Computed values

When the rhombohedral TiCrC<sub>2</sub>(10-14) surface in R-3m is calculated with the study of adsorption in HSE06+D4 (starting from r2SCAN's structures), the E<sub>ads</sub>(O) from HSE06+D4 is -0.166 eV. When the tetragonal TaMoN(001) surface in P4/nmm is calculated with the study of adsorption in HSE06+D4 (starting from r2SCAN's structures), the E<sub>ads</sub>(O) from HSE06+D4 is -0.175 eV.